## amorphous Zn51In33Mg16 oxide
r2SCAN+rVV10 results
remark: a learned potential made the glass
isochoric specific heat capacity from harmonic phonons at 500 K: 0.527 J g⁻¹ K⁻¹
isochoric specific heat capacity from harmonic phonons at 600 K: 0.541 J g⁻¹ K⁻¹

## K2LiYI6 (Fm-3m)
WC results
minimum optical phonon frequency ω_min at the Γ point (imaginary modes negative): -33.64 1/cm

## CaLaZnCu (P3m1, no. 156)
r2SCAN results
density: 4.872 g/cc
mean distance to the closest neighbouring atom: 2.721 Å
unit-cell edge length a: 5.115 Å
unit cell dimension c: 4.632 Å
⟨d⟩ from the Zn site to its 2 NNs: 2.316 Å

## Ag2Au2In (C2/c, no. 15)
r2SCAN results
calculated band-gap energy (incl. SOC): 0.00 eV

## VPdGe (I-4m2, no. 119), double counting: fixed, bands: r2scan, kelvin: 600
r2SCAN+DMFT at 600 K with a fixed double counting, paramagnetic results
PM-state E_gap (DMFT): 0.0 eV
largest persistent on-site moment along one axis in the paramagnetic DMFT solution: 1.33 μ_B
largest instantaneous local magnetic moment along one axis from DMFT: 2.24 μ_B

## LuRu2Si2 (I4/mmm), (105) surface
r2SCAN results
E_vac − EF: 3.91 eV

## Pb4Se2STe (Cm, no. 8)
r2SCAN results
average volume per atom: 30.0 Å³/atom

## VIrNi (P63/mmc)
SevenNet-0 (machine-learned potential) results
C44: 36.21 GPa
Poisson's ratio νH in the Hill approximation: 0.380
longitudinal sound speed in the polycrystalline material: 4.660 km s⁻¹
polycrystalline transverse sound velocity: 2.049 km s⁻¹
θD^el: 295.1 K

## GeSi15 (P1)
r2SCAN results
E(VB) − E(VB−1): 0.00 eV

## Cs4PuCl7 (C2/m, no. 12)
r2SCAN+rVV10 results
hull distance: 94 meV/atom
cohesive energy per atom: 3.68 eV atom⁻¹
density: 3.61 g/cc
formation energy per atom including spin-orbit coupling: -2.330 eV atom⁻¹

## antiferroelectric potassium cyanide
r2SCAN+rVV10 results
E_form: -0.38 eV atom⁻¹
measured: KCN (Fm-3m): formation enthalpy = -113.5 kJ/mol (298 K)

## Y5Au4In (P4/mmm, no. 123)
r2SCAN results
dNN(Y–Au): 3.07 Å
dNN(Y–In): 3.27 Å